DFT results

With r²SCAN, we obtain for CdHgS3Zn (P3m1) a density of 5.577 g/cm3, a mean NN distance of 2.440 Å, a length of lattice vector a of 4.032 Å, a lattice constant c of 10.03 Å and an average of the 4 shortest interatomic distances from the S site of 2.486 Å.
With r2SCAN+rVV10, we obtain for Ag24Sb13Si10Se53 glass (remark: a learned potential made the glass) a density of 5.58 g/cm3.